{"compound": "AgMg2GaTe4", "space_group": "I-42m", "method": "r²SCAN+rVV10", "total magnetic moment [μB per formula unit]": 0.00}
{"compound": "SrMgVF6", "space_group": "Cccm", "method": "r²SCAN+U", "net magnetic moment [μB/formula unit]": 0.00}
{"compound": "triiron nitride (Fe3N)", "space_group": "P-6m2", "method": "HLE17", "remark": "another spin order may be lower", "magnetic moment [μB/formula unit]": 6.59}
{"compound": "Li3Sc4Cu4BeGa3", "space_group": "R3m", "method": "DFT (r2SCAN)", "magnetic moment [μB per formula unit]": 0.00}
{"compound": "Li2LuCu2Te4", "space_group": "C2/m", "method": "r²SCAN+D4", "total magnetic moment per formula unit [Bohr magnetons]": 0.00}
{"compound": "NdAg3As", "space_group": "Cmme", "method": "BEEF-vdW", "remark": "4f moments left out", "total magnetic moment [μB/formula unit]": 0.00}
{"compound": "Cr3Fe3Ga2", "space_group": "Amm2", "method": "DFT (PBEsol)", "remark": "another spin order may be lower", "magnetic moment [μB per formula unit]": 5.51}
{"compound": "cobalt(III) oxyhydroxide (CoO(OH))", "space_group": "Pmn21", "method": "r²SCAN+rVV10", "total magnetic moment [μB per formula unit]": 0.00}
{"compound": "tantalum dioxide bromide (TaO2Br)", "space_group": "P4/mmm", "method": "DFT (r2SCAN)", "total magnetic moment per formula unit [μB]": 0.00}
{"compound": "CaMn2As2", "space_group": "P4/nmm", "method": "DFT (r2SCAN)", "remark": "not the ground state", "net magnetic moment [μB/formula unit]": 8.52}
{"compound": "ZnGa2SnP4", "space_group": "I-42m", "method": "DFT (r2SCAN)", "total magnetic moment [μB/formula unit]": 0.00}
{"compound": "UAgGa", "space_group": "P63/mmc", "method": "DFT-LDA", "remark": "another spin order may be lower", "total spin moment [μB/formula unit]": 2.53}
{"compound": "Nd3AgSiS7", "space_group": "P63", "method": "hybrid DFT (HSE06)", "remark": "4f moments left out", "net moment [μB/formula unit]": 0.00}
{"compound": "Ba3Bi2RuO9", "space_group": "P-1", "method": "DFT (r2SCAN)", "net magnetic moment [μB per formula unit]": 0.00}
{"compound": "PbCoF4", "space_group": "I4/mcm", "method": "DFT (r2SCAN)", "remark": "another spin order may be lower", "net magnetic moment [μB per formula unit]": 3.0}
{"compound": "NiTa2SeS4", "space_group": "Cmcm", "method": "r²SCAN+rVV10", "total magnetic moment [μB/formula unit]": 0.00}
{"compound": "Ce2Cl4F", "space_group": "Ama2", "method": "r²SCAN+U", "magnetic moment [μB per formula unit]": 0.00}
{"compound": "LiCaBr3", "space_group": "P21/m", "method": "r²SCAN+rVV10", "magnetic moment [μB/formula unit]": 0.00}
{"compound": "SrMo4Re2Se8", "space_group": "P-1", "method": "DFT (r2SCAN)", "total magnetic moment per formula unit [Bohr magnetons]": 0.00}
{"compound": "Zr3V2S2Se8", "space_group": "P3m1", "method": "DFT-LDA", "remark": "another spin order may be lower", "total magnetic moment [μB/formula unit]": 2.10}
{"compound": "TiCoGa4Ge", "space_group": "P4/mmm", "method": "DFT (r2SCAN)", "magnetic moment [μB per formula unit]": 0.00}
{"compound": "Mn4NO", "space_group": "I41md", "method": "DFT (PBEsol)", "remark": "not the ground state", "total spin moment per formula unit [μB]": 8.23}
{"compound": "Au4In3Sn3", "space_group": "P-6m2", "method": "DFT (r2SCAN)", "net moment [μB/formula unit]": 0.00}
{"compound": "Li2Fe2Mo3O12", "space_group": "Pbcn", "method": "r²SCAN+U", "net magnetic moment [μB per formula unit]": 0.00}
{"compound": "Al7Cr3Te14", "space_group": "P-3", "method": "r²SCAN+rVV10", "remark": "the magnetic order is undecided", "total magnetic moment [μB per formula unit]": 11.00}
{"compound": "Y3Co2", "space_group": "Pnnm", "method": "DFT (r2SCAN)", "net moment [μB/formula unit]": 0.62}
{"compound": "Ti5VCo4", "space_group": "P4/mmm", "method": "DFT (r2SCAN)", "net magnetic moment [μB/formula unit]": 1.34}
{"compound": "FeNiP", "space_group": "P-62m", "method": "DFT (PBE)", "magnetic moment [μB per formula unit]": 1.08}
{"compound": "Na2Cd3SnAs4", "space_group": "Cm", "method": "r²SCAN+rVV10", "total magnetic moment [μB per formula unit]": 0.00}
{"compound": "CoIr2Zn", "space_group": "P-6m2", "method": "DFT (r2SCAN)", "net magnetic moment [μB per formula unit]": 2.90}
{"compound": "NiFe", "space_group": "R-3m", "method": "DFT (PBEsol)", "magnetic moment per formula unit [μB]": 3.14}
{"compound": "CuNi5Mn2", "space_group": "I4/mmm", "method": "DFT-LDA", "remark": "another spin order may be lower", "magnetic moment [μB per formula unit]": 8.26}